Simulation summary

Formula & Symmetry & Method & Formation energy [eV per atom] \\
\hline
Ru2SbAs3 & Pm & DFT (r2SCAN) & -0.37 \\
CaNb4Se8 & C2/m, #12 & DFT (r2SCAN) & -1.17 \\